Simulation summary

At the rev-vdW-DF2 level, TiSnPtSe6 (Cm) shows a volume of the unit cell (18 atoms) of 416.4 Å³.

According to MACE-MPA-0+D3(BJ) (machine-learned potential), CH7N3O3 (P21/c) (remark: doubtful: it relaxed to a cell whose proportions differ from the given one's by over 8%) has a volume of the unit cell of 499.8 Å³ and a number of atoms in the cell of 56.

According to PET-OMat-S (machine-learned potential), rock-salt LuS (Fm-3m) has a volume of the unit cell of 155.5 Å³, a number of atoms in the cell of 8 and a volume per atom of 19.44 Å³.

At the optB86b-vdW level, RuPtPdNi (Pmmm) shows a volume of the unit cell of 54.67 Å³ and a number of atoms in the cell of 4.

At the PBE+D3(BJ) level, GeS2 (P42/nmc) shows a volume of the unit cell (Z = 2) of 131.8 Å³.

At the PBEsol level, Ag2S (silver(I) sulfide) (Cmcm) shows a volume of the unit cell of 232.6 Å³, a number of formula units Z of 4 and a volume per atom of 19.39 Å³.

According to PBEsol, Si3Sn (P3m1) has a volume of the unit cell (4 atoms) of 93.05 Å³ and a volume per atom of 23.26 Å³.

At the HSE06 level, FeAuF6 (R-3) shows a volume of the unit cell (hexagonal axes, Z = 3) of 350.6 Å³.

At the PBEsol level, Cu6TaVTe8 (P-4m2) shows a volume of the unit cell of 396.4 Å³ and a number of atoms in the cell of 16.

At the r2SCAN level, EuGaGe (P63/mmc) shows a volume of the unit cell of 277.8 Å³, a number of formula units Z of 4 and a volume per atom of 23.15 Å³.

According to optB86b-vdW, B1 sodium iodide has a volume of the unit cell of 266.5 Å³ and a number of atoms in the cell of 8.

At the PET-OMat-S (machine-learned potential) level, fluorite-type purple gold shows a volume of the unit cell of 221.5 Å³ and a number of formula units Z of 4.